DFT results

Co<sub>2</sub>Ni<sub>3</sub>Pt<sub>4</sub> (space group C2/m) | GGA-PBEsol | magnetic moment per formula unit: 7.11 μB